CrFeNi<sub>6</sub> (P4/mmm, #123) / r²SCAN / net moment per formula unit 9.7 μB
SrWO4 (I41/amd) / r2SCAN+rVV10 / magnetic moment per formula unit 0.00 μB